Computed values

1. PaURh$_2$ [#216]: r2SCAN unit-cell volume (Z = 4) 283.2 Å³
2. ordered Mg$_{0.5}$Zn$_{0.5}$PbAs$_2$ [#82]: PET-OMat-S (machine-learned potential) unit-cell volume (16 atoms) 463.2 Å³